With r2SCAN+rVV10, we obtain for Al1 Sb2 Ta5 (space group No. 140) a shear modulus of 103 GPa and a Young's modulus of 263 GPa.
Calculations on Cu1 In2 La1 Pd4 (space group No. 166) with r²SCAN yield a shear modulus of 15.2 GPa, a Young's modulus of 43.4 GPa, a Poisson ratio of 0.43, a density of 9.38 g/cm³, a hydrostatic bulk modulus of 99.4 GPa and a universal anisotropy index of 4.1.
Calculations on Mn5Fe5Si6 (space group Amm2) with r²SCAN yield a shear modulus of 80 GPa.
With r²SCAN, we obtain for Au1 Hf1 Ta1 (space group No. 129) a shear modulus of 67.3 GPa, a Young's modulus of 178 GPa, a Poisson ratio of 0.32, a density of 16.3 g/cm³, a hydrostatic bulk modulus of 166 GPa and a universal anisotropy index of 0.42.
With r2SCAN+rVV10, we obtain for C₅H₄BrNO (space group No. 33) a shear modulus of 5.9 GPa, a Young's modulus of 15.6 GPa, a Poisson ratio of 0.32, a density of 2.08 g/cm³, a hydrostatic bulk modulus of 12.1 GPa and a universal anisotropy index of 7.5.
Calculations on CaAuGa2Al (space group Imm2) with r²SCAN yield a shear modulus of 37.9 GPa, a Young's modulus of 98.0 GPa, a Poisson ratio of 0.29, a density of 6.83 g/cm³, a hydrostatic bulk modulus of 76.9 GPa and a universal anisotropy index of 0.34.
With r²SCAN, we obtain for Al1 B1 Mg1 O4 (space group No. 37) a shear modulus of 40 GPa and a Young's modulus of 105 GPa.
With r²SCAN, we obtain for As4 Ba3 Si2 (space group No. 15) a shear modulus of 25 GPa and a Young's modulus of 62 GPa.